Within HSE06 with spin–orbit coupling, holes in BaCaMgP2 (Cmc21) is found to have a maximum S²σ/τ at room temperature of 4.5 ×10¹⁰ W/(m K² s), a maximum S²σ/τ at 600 K of 13 ×10¹⁰ W/(m K² s) and a maximum S²σ/τ at 900 K of 23 ×10¹⁰ W/(m K² s).

Ca$_2$Cu$_5$Zn$_5$ (Pmmm) was studied in r2SCAN, where its imaginary part of the dielectric constant due to interband transitions at 3 eV equals 5.1 and its imaginary part of the dielectric constant due to interband transitions at 5 eV equals 4.9.

Within EAM (force field), Pd$_3$Cu$_2$ (R$\bar{3}$m) is found to have a polycrystalline shear modulus in the Voigt-Reuss-Hill approximation of 42.11 GPa, a Hill-averaged Young's modulus of 116.5 GPa, a stiffness matrix element C11 of 241.6 GPa, a stiffness matrix element C12 of 137.9 GPa, a stiffness matrix element C13 of 122.0 GPa and a stiffness matrix element C33 of 252.5 GPa.

fcc Cu(100) covered by hexagonal TaSi$_2$(0001), lattice match 4 was studied in r2SCAN+rVV10, where its separation work equals 3.40 J/m², its shortest interatomic distance across the interface equals 2.29 Å and its ΔΦ (TaSi$_2$ relative to Cu) equals -0.397 eV.